{"formula": "cubic Ca₆InO₈ (calcium indium oxide)", "sg": "Fm3̄m", "xc": "r²SCAN", "Curie temperature [K]": 93, "T_MF [K]": 159, "Curie–Weiss temperature [K]": 159, "magnon energy bandwidth [meV]": 687}
{"formula": "orthorhombic Sc-Zn-Ga compound Sc₃ZnGa", "sg": "Cmcm", "xc": "r²SCAN", "Curie temperature [K]": 373, "T_MF [K]": 601, "Curie–Weiss temperature [K]": 601, "magnon energy bandwidth [meV]": 626}
{"formula": "orthorhombic V-Mo-Ru compound V₄MoRu₃", "sg": "Pmmm", "xc": "r²SCAN", "Curie temperature [K]": 152, "T_MF [K]": 176, "Curie–Weiss temperature [K]": 174, "magnon energy bandwidth [meV]": 376}
{"formula": "rhombohedral Cs₂Mg₃ScF₁₂ (cesium magnesium scandium fluoride)", "sg": "R3̄m", "xc": "r²SCAN", "Curie temperature [K]": 51, "T_MF [K]": 113, "Curie–Weiss temperature [K]": 113, "magnon energy bandwidth [meV]": 663}
{"formula": "tetragonal Y₂Sc₂Sn₂N (yttrium scandium tin nitride)", "sg": "I4/mmm", "xc": "r²SCAN", "Curie temperature [K]": 114, "T_MF [K]": 128, "Curie–Weiss temperature [K]": 127, "magnon energy bandwidth [meV]": 347}